Computed values

| compound | space group | theory | result |
|---|---|---|---|
| SrAu4Sb | F-43m | r2SCAN | elastic constant (C11) 120 GPa; elastic constant (C12) 82.7 GPa; elastic constant (C44) 20.9 GPa |
| Ti20Si12C | P2/m | r2SCAN | elastic constant (C11) 285 GPa; elastic constant (C12) 62.8 GPa; elastic constant (C13) 63.9 GPa; elastic constant (C22) 320 GPa; elastic constant (C23) 109 GPa; elastic constant (C33) 322 GPa |